Simulation summary

Compound	Symmetry	Functional	Result
TaNbMo2C2	P3m1	PBEsol	basal-plane ρλ 11.97 10⁻¹⁶ Ω m²; ρ × λ parallel to the c axis 10.45 10⁻¹⁶ Ω m²; ν_VRH 0.258; speed of sound (longitudinal, polycrystalline) 6.732 km s⁻¹; speed of sound (shear waves, polycrystal) 3.843 km s⁻¹; Debye temperature derived from elastic moduli 541.4 K
Cr3 Fe1 Ir12	P4/mmm	r2SCAN	principal EFG component Vzz at the Fe site -0.64 ×10²¹ V/m²; quadrupole asymmetry parameter for iron 0.00